Computed values

compound & symmetry & functional & remark & result \\
\hline
CsTbCdCl6 & P312 & r2SCAN+rVV10 shifted to the HSE06 gap & 4f levels left out & threshold energy for direct absorption of 1 per micrometer 5.83 eV; computed absorption edge offset above E$_{g}$ 0.17 eV; threshold energy for direct absorption of 10 per micrometer 6.21 eV; linear absorption coefficient (direct transitions, 589 nm) 0.00 per μm; ideal PCE at 0.5 μm absorber thickness (direct transitions only) 0.0 % \\
Ba$_{2}$NdMoO$_{6}$ & C2/m & r2SCAN+U & - & 46 component of the elastic stiffness tensor in Voigt notation 5.0 GPa \\